Computed values

Formula, Symmetry, Functional, Minimum site-exchange energy of two unlike atoms [eV]
Ta5Mo3, P4/mmm, r2SCAN, 0.35
Nd5AgTe4, Immm, r2SCAN, -0.20